Computed values

| Formula | Space group | Method | Remark | Result |
|---|---|---|---|---|
| monoclinic MoBr2F | C2/m | rev-vdW-DF2 | - | total spin moment 0.00 μB/formula unit |
| monoclinic Ba5V5O14 | C2/m | r2SCAN+U | - | magnetic moment 7.00 μB per formula unit |
| tetragonal silver tin diselenide | I4_1/amd | r2SCAN+rVV10 | - | net moment 0.00 μB/formula unit |
| Na3Dy4Cu24AuO32 | Im-3 | r2SCAN+U | 4f moments left out | magnetic moment per formula unit 0.00 μB |
| MoFeB2 | Pmc21 | DFT-PBE | another spin order may be lower | magnetic moment per formula unit 1.60 μB |
| monoclinic TlH5P2O8 | C2/c | r2SCAN+rVV10 | - | magnetic moment 0.00 μB per formula unit |
| MnCo2Al2Ga2 | P4mm | TASK | another spin order may be lower | total magnetization 3.26 μB per formula unit |
| tetragonal Pt2Au2IrO5 | P4_2/mmc | DFT (r2SCAN) | - | net magnetic moment 0.00 μB per formula unit |
| tetragonal HfPd5Ge | P4/mmm | DFT (r2SCAN) | - | net magnetic moment 0.00 μB per formula unit |
| triclinic YBi7In8O24 | P1 | r2SCANh | - | magnetic moment 0.00 μB/formula unit |
| monoclinic HgThN | P2_1/m | DFT (r2SCAN) | - | total magnetic moment 0.00 μB/formula unit |
| trigonal In3O2 | P-3m1 | DFT (r2SCAN) | - | magnetic moment 0.00 μB per formula unit |
| orthorhombic Cr2MoO6 | P2_12_12 | r2SCAN+U | - | magnetic moment per formula unit 6.00 μB |
| tetragonal BaFe2SnO6 | P4/mmm | DFT-PBE | another spin order may be lower | magnetic moment per formula unit 6.69 μB |
| trigonal calcium pyroantimonate | P3_121 | hybrid DFT (HSE06) | - | total magnetic moment per formula unit 0.00 μB |
| monoclinic MoRh2Cu | P2_1/m | DFT (r2SCAN) | - | total spin moment per formula unit 0.00 μB |
| CaMn2O4 marokite | - | SCAN | in its own antiferromagnetic order | magnetic moment 0.00 μB/formula unit |
| ZnAl4As4S | R3m | DFT (r2SCAN) | - | net magnetic moment per f.u. 0.00 Bohr magnetons |
| orthorhombic Cr2Pd3Pt3 | Fmmm | DFT (LDA) | another spin order may be lower | net moment 4.98 μB/formula unit |
| trigonal Pd2AgH2 | P3m1 | DFT (r2SCAN) | - | total spin moment 0.00 μB per formula unit |
| tetragonal CsCd3AuTe4 | I-4m2 | r2SCAN+rVV10 | - | total magnetization 0.00 μB per formula unit |
| tetragonal YAcNi2O5 | P4/mmm | r2SCAN+U+rVV10 | - | magnetic moment 0.00 μB/formula unit |
| PbHfO3 | R3c | r2SCAN+rVV10 | - | total magnetization 0.00 μB per formula unit |
| tetragonal K2MnI5 | I4mm | DFT-PBEsol | - | total spin moment per formula unit 4.0 μB |
| trigonal HfZr2Se6 | P-3m1 | rev-vdW-DF2 | - | total magnetic moment 0.00 μB/formula unit |
| tetragonal TiNb2 | P4/mmm | DFT-PBE | - | total magnetic moment per formula unit 0.00 μB |
| hexagonal MoVSe4 | P-6m2 | rVV10 | - | net moment 0.94 μB/formula unit |
| briartite (Cu2FeGeS4) | - | DFT-PBE | other calculations of this phase find no net moment | total spin moment per formula unit 3.78 μB |
| orthorhombic HfTa4VO3 | Pmmn | DFT-PBE | - | net moment per formula unit 0.00 μB |
| VMn3Se6 | R-3 | DFT-PBEsol | another spin order may be lower | total magnetic moment 9.13 μB/formula unit |
| cubic Ac2AuAl | Fm-3m | DFT (r2SCAN) | - | total spin moment 0.00 μB/formula unit |
| monoclinic CrSiF6·4H2O | P2_1/c | r2SCAN+U+rVV10 | - | total spin moment 4.0 μB per formula unit |